MgPd₁₂Ga₃ [P4/mmm, no. 123] / r2SCAN / C_abs/V of a small sphere in water (400–700 nm): 14 μm²/μm³ / C_abs/V of a small sphere in water (700–1350 nm): 5.1 μm²/μm³
Ba7Sn3N2 [Cmmm] / r2SCAN / C_abs/V of a small sphere in water (400–700 nm): 16 μm²/μm³ / C_abs/V of a small sphere in water (700–1350 nm): 4.3 μm²/μm³
Ag₂TeO₄ [C2/m, no. 12] / r2SCAN / C_abs/V of a small sphere in water (400–700 nm): 5.6 μm²/μm³ / C_abs/V of a small sphere in water (700–1350 nm): 2.4 μm²/μm³
CoSc₂IrO₈ [Cmmm, no. 65] / r2SCAN+U / C_abs/V of a small sphere in water (400–700 nm): 25 μm²/μm³ / C_abs/V of a small sphere in water (700–1350 nm): 6.3 μm²/μm³
Mg3Ni2In7 [Cmmm] / r2SCAN / C_abs/V of a small sphere in water (400–700 nm): 11 μm²/μm³ / C_abs/V of a small sphere in water (700–1350 nm): 2.7 μm²/μm³
ScHf₅Fe₆ [Immm, no. 71] / r2SCAN / C_abs/V of a small sphere in water (400–700 nm): 9.2 μm²/μm³ / C_abs/V of a small sphere in water (700–1350 nm): 3.3 μm²/μm³
CrFeNi₂ [I-4m2, no. 119] / r2SCAN / C_abs/V of a small sphere in water (400–700 nm): 9.3 μm²/μm³ / C_abs/V of a small sphere in water (700–1350 nm): 2.9 μm²/μm³
Ca₂IrPtN [P4/mmm, no. 123] / r2SCAN / C_abs/V of a small sphere in water (400–700 nm): 24 μm²/μm³ / C_abs/V of a small sphere in water (700–1350 nm): 5.2 μm²/μm³
CaLaZnSi₃ [Fmmm, no. 69] / r2SCAN / C_abs/V of a small sphere in water (400–700 nm): 14 μm²/μm³ / C_abs/V of a small sphere in water (700–1350 nm): 7.7 μm²/μm³
Sc₂SbTe [P4/mmm, no. 123] / r2SCAN+rVV10 / C_abs/V of a small sphere in water (400–700 nm): 14 μm²/μm³ / C_abs/V of a small sphere in water (700–1350 nm): 11 μm²/μm³
Fe₂PtAu [P4/mmm, no. 123] / r2SCAN / C_abs/V of a small sphere in water (400–700 nm): 17 μm²/μm³ / C_abs/V of a small sphere in water (700–1350 nm): 4.9 μm²/μm³
BaAl₂Si₂ [I4/mmm, no. 139] / r2SCAN / C_abs/V of a small sphere in water (400–700 nm): 13 μm²/μm³ / C_abs/V of a small sphere in water (700–1350 nm): 4.4 μm²/μm³
CuZnIn₂ [Amm2, no. 38] / r2SCAN / C_abs/V of a small sphere in water (400–700 nm): 6.5 μm²/μm³ / C_abs/V of a small sphere in water (700–1350 nm): 2.0 μm²/μm³
NbAu₄Zn [P4/mmm, no. 123] / r2SCAN / C_abs/V of a small sphere in water (400–700 nm): 18 μm²/μm³ / C_abs/V of a small sphere in water (700–1350 nm): 3.2 μm²/μm³
Co6NiRh [P-6m2] / r2SCAN / C_abs/V of a small sphere in water (400–700 nm): 9.6 μm²/μm³ / C_abs/V of a small sphere in water (700–1350 nm): 3.2 μm²/μm³
Ba2PdAl3 [P63/mmc] / r2SCAN / C_abs/V of a small sphere in water (400–700 nm): 16 μm²/μm³ / C_abs/V of a small sphere in water (700–1350 nm): 7.6 μm²/μm³
Ta₅Ga₂Sb [Fmmm, no. 69] / r2SCAN / C_abs/V of a small sphere in water (400–700 nm): 12 μm²/μm³ / C_abs/V of a small sphere in water (700–1350 nm): 4.8 μm²/μm³
Sc₃Pd₄Ge₄ [Immm, no. 71] / r2SCAN / C_abs/V of a small sphere in water (400–700 nm): 13 μm²/μm³ / C_abs/V of a small sphere in water (700–1350 nm): 4.5 μm²/μm³
ZrRhPdAl [I-4m2, no. 119] / r2SCAN / C_abs/V of a small sphere in water (400–700 nm): 12 μm²/μm³ / C_abs/V of a small sphere in water (700–1350 nm): 4.1 μm²/μm³
TaTe3 [P21/m] / r2SCAN+rVV10 / C_abs/V of a small sphere in water (400–700 nm): 14 μm²/μm³ / C_abs/V of a small sphere in water (700–1350 nm): 5.8 μm²/μm³
RuAuZn [P4/nmm, no. 129] / r2SCAN / C_abs/V of a small sphere in water (400–700 nm): 10 μm²/μm³ / C_abs/V of a small sphere in water (700–1350 nm): 3.1 μm²/μm³
PrAs [P4/mmm, no. 123] / r2SCAN+rVV10 / C_abs/V of a small sphere in water (400–700 nm): 12 μm²/μm³ / C_abs/V of a small sphere in water (700–1350 nm): 3.6 μm²/μm³
Cs₂Cu₂AuBr₆ [C2/m, no. 12] / r2SCAN+rVV10 / C_abs/V of a small sphere in water (400–700 nm): 8.4 μm²/μm³ / C_abs/V of a small sphere in water (700–1350 nm): 7.3 μm²/μm³
SrRh2PdGa4 [R-3m] / r2SCAN / C_abs/V of a small sphere in water (400–700 nm): 25 μm²/μm³ / C_abs/V of a small sphere in water (700–1350 nm): 5.2 μm²/μm³
BaCoZnP [P4/nmm, no. 129] / r2SCAN+rVV10 / C_abs/V of a small sphere in water (400–700 nm): 25 μm²/μm³ / C_abs/V of a small sphere in water (700–1350 nm): 6.0 μm²/μm³
SrAuIn4 [Cmcm] / r2SCAN / C_abs/V of a small sphere in water (400–700 nm): 13 μm²/μm³ / C_abs/V of a small sphere in water (700–1350 nm): 3.1 μm²/μm³
Ta2V3Pt [P63/mmc] / r2SCAN / C_abs/V of a small sphere in water (400–700 nm): 11 μm²/μm³ / C_abs/V of a small sphere in water (700–1350 nm): 3.7 μm²/μm³
YScS₂ [R-3m, no. 166] / r2SCAN / C_abs/V of a small sphere in water (400–700 nm): 63 μm²/μm³ / C_abs/V of a small sphere in water (700–1350 nm): 3.0 μm²/μm³
Ca₂Pt₄AgGe₃ [P-4m2, no. 115] / r2SCAN / C_abs/V of a small sphere in water (400–700 nm): 25 μm²/μm³ / C_abs/V of a small sphere in water (700–1350 nm): 6.3 μm²/μm³
AuSbAs [P2₁3, no. 198] / r2SCAN / C_abs/V of a small sphere in water (400–700 nm): 11 μm²/μm³ / C_abs/V of a small sphere in water (700–1350 nm): 4.7 μm²/μm³
La4Rh7Sb6 [Im-3m] / r2SCAN / C_abs/V of a small sphere in water (400–700 nm): 16 μm²/μm³ / C_abs/V of a small sphere in water (700–1350 nm): 6.0 μm²/μm³
CuAg2Zn [Imm2] / r2SCAN / C_abs/V of a small sphere in water (400–700 nm): 35 μm²/μm³ / C_abs/V of a small sphere in water (700–1350 nm): 0.89 μm²/μm³